First-principles data

1. BiMgF$_{5}$ (bismuth magnesium fluoride) (space group P2$_{1}$/c, no. 14): r2SCAN+SOC hole-band spin splitting 0.00 meV, valence-band spin-splitting constant 0.00 eV Å, conduction-band spin splitting 0.00 meV, linear spin-splitting coefficient of the conduction band 0.00 eV Å
2. Sc$_{7}$Sb$_{3}$Te$_{6}$ (space group P$\bar{3}$1m, no. 162): r2SCAN+rVV10 elastic shear modulus 31 GPa, Young's modulus 78 GPa
3. In2Ti2O7 (space group C2/m): r2SCAN total (electronic + ionic) dielectric constant 13.3
4. intermetallic Ta$_{4}$Nb$_{5}$V (space group P4/mmm, no. 123): r2SCAN volume per atom 17.7 Å3/atom